First-principles data

## Gd24Ga7SbO48 in Cm
DFT-r2SCAN results
remark: the magnetic order is undecided
net magnetic moment per formula unit: 0.00 μB